Calculated properties

Crystal	Symmetry	Method	Result
rhombohedral InAlO3	R3c, rhombohedral	PET-MAD-S 1.6 (machine-learned potential)	unit cell volume (hexagonal axes, Z = 6) 305.6 Å³
triclinic TlZnBO3	P-1, triclinic	r2SCAN	unit cell volume 192.5 Å³; number of formula units Z 2
trigonal GdYMn2Cl2	P3m1, trigonal	r²SCAN+rVV10	unit cell volume 140.9 Å³; number of formula units Z 1; volume per atom 23.49 Å³
hexagonal YAgSi	P-6m2, hexagonal	PBEsol	unit cell volume 58.79 Å³; number of formula units Z 1
LuAlCl6	C2	r²SCAN+D3(BJ)	unit cell volume (16 atoms) 405.3 Å³
orthorhombic Ag5Sb	Cmmm, orthorhombic	r2SCAN	unit cell volume 223.7 Å³; number of atoms in the cell 12
SbP	R3m	r²SCAN+D3(BJ)	unit cell volume (hexagonal axes) 138.2 Å³; number of formula units Z 3; volume per atom 23.03 Å³
4H-gallium selenide	-	LDA	unit cell volume (Z = 8) 380.0 Å³
Au6AlSe2	C2	r2SCAN	unit cell volume (Z = 2) 380.7 Å³; volume per atom 21.15 Å³
tetragonal lead orthogermanate (Pb2GeO4)	I4/mmm, tetragonal	HSE06	unit cell volume 190.7 Å³; number of atoms in the cell 14
CaPdAs2	Cmcm	PBEsol	unit cell volume 324.6 Å³; number of formula units Z 4; volume per atom 20.29 Å³
tetragonal Zr3TiCu2	P4mm, tetragonal	r2SCAN	unit cell volume (6 atoms) 109.5 Å³